We ran r2SCAN on rhombohedral Ca$_3$TeO$_6$ [R-3] (T/K = 300) and found that its frequency ω at which the normalized cumulative κ$_L$ of 100 nm grains reaches 50% is 85 cm-1 and its frequency ω at which the normalized cumulative κ$_L$ of 100 nm grains reaches 90% is 190 cm-1.
When trigonal SmCrTeO$_6$ [P-31c] (T/K = 300) is calculated with r²SCAN+U, the frequency ω at which the normalized cumulative κ$_L$ of 100 nm grains reaches 50% is 89 cm-1 and the frequency ω at which the normalized cumulative κ$_L$ of 100 nm grains reaches 90% is 327 cm-1.